First-principles data

With HSE12s, we obtain for Ga4InMgO8 [F-43m] a unit cell volume of 612.8 Å³, a number of formula units Z of 4 and a volume per atom of 10.94 Å³. With GGA-PBEsol, we obtain for B7N2P4As [R3m] a unit cell volume (hexagonal axes) of 430.7 Å³ and a number of formula units Z of 3. Calculations on NpSc3Cs4Se8 [R-3m] with r2SCAN+rVV10 yield a unit cell volume (hexagonal axes, 48 atoms) of 1442 Å³. Calculations on ZrScCN [P4/mmm] with r2SCAN meta-GGA yield a unit cell volume (Z = 1) of 49.20 Å³ and a volume per atom of 12.30 Å³.